First-principles data

- Cs₂K₃NaBr₆ in #12: r²SCAN + SOC magnitude of the valence-band spin splitting 0.00 meV, α (VB spin splitting) 0.00 eV Å, spin-orbit-induced spin splitting in the conduction band 0.00 meV, CB spin-splitting coefficient α 0.00 eV Å
- LiGaAs₂O₇ in #5: r²SCAN + SOC magnitude of the valence-band spin splitting 0.00 meV, spin-orbit-induced spin splitting in the conduction band 0.00 meV
- NH4ZnBr3 in P1: r²SCAN + SOC magnitude of the valence-band spin splitting 2 meV, α (VB spin splitting) 0.06 eV Å, spin-orbit-induced spin splitting in the conduction band 0.00 meV
- BiSc₃S₆ in #11: r²SCAN + SOC magnitude of the valence-band spin splitting 0.00 meV, α (VB spin splitting) 0.00 eV Å, spin-orbit-induced spin splitting in the conduction band 0.00 meV, CB spin-splitting coefficient α 0.00 eV Å
- C₈H₁₄CaCl₂N₆O₄ in #2: r²SCAN + SOC magnitude of the valence-band spin splitting 0.00 meV, α (VB spin splitting) 0.00 eV Å, spin-orbit-induced spin splitting in the conduction band 0.00 meV, CB spin-splitting coefficient α 0.00 eV Å
- Cs3KAg2H6 in P-3m1: r²SCAN + SOC magnitude of the valence-band spin splitting 0.00 meV, α (VB spin splitting) 0.00 eV Å, spin-orbit-induced spin splitting in the conduction band 0.00 meV, CB spin-splitting coefficient α 0.00 eV Å
- calcite-type InBO3 in R-3c: r²SCAN + SOC magnitude of the valence-band spin splitting 0.00 meV, α (VB spin splitting) 0.00 eV Å, spin-orbit-induced spin splitting in the conduction band 0.00 meV, CB spin-splitting coefficient α 0.00 eV Å
- FrCaPS₄ in #11: r²SCAN + SOC magnitude of the valence-band spin splitting 0.00 meV, α (VB spin splitting) 0.00 eV Å, spin-orbit-induced spin splitting in the conduction band 0.00 meV, CB spin-splitting coefficient α 0.00 eV Å
- Cs₃Ba₂PaS₆ in #12: r²SCAN + SOC magnitude of the valence-band spin splitting 0.00 meV, α (VB spin splitting) 0.00 eV Å, spin-orbit-induced spin splitting in the conduction band 0.00 meV, CB spin-splitting coefficient α 0.00 eV Å
- RbAgThSe₃ in #63: r²SCAN + SOC magnitude of the valence-band spin splitting 0.00 meV, α (VB spin splitting) 0.00 eV Å, spin-orbit-induced spin splitting in the conduction band 0.00 meV, CB spin-splitting coefficient α 0.00 eV Å
- BaP₂ in #12: r²SCAN + SOC magnitude of the valence-band spin splitting 0.00 meV, α (VB spin splitting) 0.00 eV Å, spin-orbit-induced spin splitting in the conduction band 0.00 meV, CB spin-splitting coefficient α 0.00 eV Å
- NbO(PO₄) in #9: r²SCAN + SOC magnitude of the valence-band spin splitting 0.00 meV, spin-orbit-induced spin splitting in the conduction band 0.00 meV